First-principles data

Zr6PdAl (space group I4/mmm)
functional: r²SCAN
average Bader volume per Zr atom: 20.6 Å³
average Bader volume per Pd atom: 24.6 Å³
average Bader volume per Al atom: 21.2 Å³

Cs$_{5}$PdAs$_{2}$ (space group P6$_{3}$/mmc)
functional: r2SCAN+rVV10
V/N: 40.8 Å³ per atom

Mg$_{2}$InPN$_{4}$ (space group Pmn2$_{1}$), indium on the magnesium site (InMg)
functional: HSE
ε(+/0) − E$_{v}$: 3.17 eV
E$_{c}$ − ε(+/0): 0.05 eV

CuZnW2O8 (space group P1), at 300 K
functional: r²SCAN
lattice thermal conductivity κ$_{L}$ in the a direction: 3.8 W/(m K)
lattice thermal conductivity along the b axis: 6.1 W/(m K)
κ$_{L}$,c: 3.0 W/(m K)

gallium(II) sulfide (space group R3m)
functional: r2SCAN and r2SCAN+rVV10
ion-clamped dielectric constant: 5.90
lattice contribution to the static dielectric constant: 2.19
refractive index n: 2.43
birefringence: 0.317
normal-incidence reflectivity from ε$_{∞}$: 0.174
electronic polarisability: 6.38 Å³ per formula unit
experiment: GaS (P63/mmc): refractive index 2.715 (at 633 nm); GaS (hexagonal, P63/mmc): electronic permittivity 5.3 (along c)

ScZrGa$_{3}$ (space group Cmcm)
functional: r²SCAN
CIELAB lightness L*: 75
CIELAB red-green coordinate a*: 0.00
CIELAB b* (+ yellow, − blue): 0.00
C* value in CIELAB color space: 0.00

(111)-oriented CrB-type yttrium monosilicide surface
functional: r²SCAN
vacuum work function: 3.61 eV

YNiB$_{2}$ (space group Amm2), at 2 GPa
functional: HSE
DOS near E$_{F}$ (about ±0.2 eV): 0.360 states/eV per atom
mean Fermi velocity ⟨v$_{F}$⟩: 3.922 10⁵ m/s

Pt6AuSn (space group P4/mmm)
functional: r²SCAN
Drude plasma frequency: 4.97 eV
v$_{F}$,rms: 3.76 ×10⁵ m/s
ρλ: 8.36 ×10⁻¹⁶ Ω m²
ħω_p,min: 4.50 eV
maximum plasma frequency: 5.18 eV
resistivity–mean free path product along the best axis: 7.95 ×10⁻¹⁶ Ω m²

LiLuRhSb (space group F$\bar{4}$3m)
functional: HSE
frequency of the lowest Γ-point optical mode (negative values denote imaginary frequencies): 143.2 cm⁻¹

La$_{3}$CuSe$_{6}$ (space group P2$_{1}$/m)
functional: r2SCAN+rVV10
principal component of the electric field gradient at the copper site: -1.79 ×10²¹ V/m²
Cu quadrupolar asymmetry parameter η$_{Q}$: 0.38
magnitude of e²qQ/h at the Cu site: 9.54 MHz
frequency of the uppermost Cu NQR line: 4.88 MHz

cubic HoRh(110) deposited on cubic ZnGa$_{2}$O$_{4}$(110)
functional: r2SCAN+rVV10 with HSE06 band edges
remark: this method failed a lab check: a barrier's change between two metals on one substrate; 4f levels left out
Φ$_{Bn}$: 0.574 eV
Φ$_{Bp}$: 3.85 eV